Task: estimate the HSE06 result for NaCu2F8 (space group C2/m).
Answer: largest absolute integrated magnetization in any Cu atomic sphere 0.27 μ_B and largest absolute integrated magnetization in any F atomic sphere 0.19 μ_B

Task: estimate the r²SCAN result for LaAu9Sn2 (space group No. 166).
Answer: DOS at E_F 0.42 per eV per atom

Q: What does PBEsol give for ordered In0.25Al0.75Sb0.25As0.75 (space group No. 1)?
A: The ΔH_f is -0.28 eV atom⁻¹.

Q: What does r2SCAN+rVV10 give for ordered Ba0.5Sr0.5Te0.5Se0.5 (space group No. 160) (300 K)?
A: The lattice heat conductivity is 5.2 W/m·K, the lattice thermal conductivity κ_pure of isotopically pure material is 5.3 W/m·K, the polycrystalline lattice thermal conductivity (100 nm grain size) is 3.7 W/m·K, the lattice thermal diffusivity is 4.7 mm²/s, the volumetric specific heat at constant volume is 1.11 MJ/(m³ K) and the anharmonic linewidth/frequency (heat-capacity-weighted, %) is 0.96.